Calculated properties

According to DFT-HSE06, La on Hf's site next to Sc on Hf's site in HfZrO4 (space group Pc) (an ordered alloy) (remark: the host may rearrange around La_Hf–Sc_Hf(+1)) has a defect magnetic moment μ in the q = +1 state of 1 μ_B.
According to DFT-HSE06, Hf on Si's site next to Mg on Si's site in α-quartz SiO2 (space group P3221) has a defect magnetic moment μ in the q = -1 state of 1 μ_B and a defect magnetic moment μ in the q = -2 state of 0 μ_B.
At the DFT-HSE06 level, a Sr_Hf center in monoclinic HfO₂ (remark: the host may rearrange around Sr_Hf(+2)) shows a defect magnetic moment μ in the q = +2 state of 2 μ_B.
At the DFT-HSE06 level, the Sn_Ga–Mg_Ga pair in GaAs shows a defect magnetic moment μ in the q = 0 state of 0 μ_B.